First-principles data

Crystal  Symmetry  System  Theory  Remark  Volume per atom [Å3/atom]
Rb2PdBi2  Cmcm  -  r2SCAN+rVV10  -  36.3
CuPN2  I-42d  ε_[001] = -0.8%, uniaxial  PET-OMat-S (machine-learned potential)  -  9.7
SnGe3O4  Pm  -  rVV10  -  17.4
SrAg2Se2  P-3m1  -  r2SCAN+rVV10  -  24.4
C12H19NO3  P1  -  r2SCAN+rVV10  -  8.4
C3H5AuClN  P21/m  at 4 GPa  rVV10  doubtful: the cell isn't fully relaxed  10.2
Cu4PtO5  P2/m  -  r2SCAN  -  11.2
Si2H2Cl4  P2_1/c  P = 2 GPa  r2SCAN+D3(BJ)  -  19.7
SrNi6Sn6  Immm  -  r2SCAN  -  17.0
PbMg3Ti4O12  Im-3  -  r2SCAN  -  10.5
MgAg2SiTe4  I-42m  (100) biaxial strain, ε = -2%  SG4  -  29.9
Ni2O(SeO4)  I4_1/amd  -  r2SCAN+U  -  11.8